DFT results

La₃CuO₆ (lanthanum copper oxide) (P2/m) was studied in DFT-r2SCAN, where its specific heat at constant volume at 298 K equals 0.358 J/(g K).

Within DFT-r2SCAN, the (1 0 0) face of BaSrHfSnO₆ (F4̄3m) (HfSnO₄ termination above BaSrO₂ and, on the other side, BaSrO₂ termination above HfSnO₄) is found to have a surface energy γ̄ (mean of top and bottom surfaces) of 1.23 J m-2, a position of filled surface states above the valence band edge of 0.40 eV, an energy separation of unfilled surface states below the conduction-band bottom of 1.78 eV and an isotropic part of the mean tensile surface stress of 2.2 N/m.

MgLi₂SiS₄ (I4̄2m) was studied in DFT-PBEsol, where its crystallographic density Dx equals 2.048 g/cm³, its avg. NN distance rNN equals 2.242 angstrom, its lattice constant a equals 5.373 angstrom and its average distance from the Si site to its 4 nearest neighbors equals 2.137 angstrom.

Y4NiPd3 (Pmm2) was studied in DFT-r2SCAN, where its Ni–Pd nearest-neighbor distance equals 2.78 angstrom, its shortest Pd–Pd bond length equals 2.86 angstrom, its Y–Ni nearest-neighbor distance equals 2.86 angstrom and its Y–Pd nearest-neighbor distance equals 2.89 angstrom.